Task: estimate the r2SCAN+U result for PtCoO3 in Cmmm, #65.
Answer: largest atom-resolved magnetic moment 2.66 μB and saturation magnetic polarisation J_s 0.64 T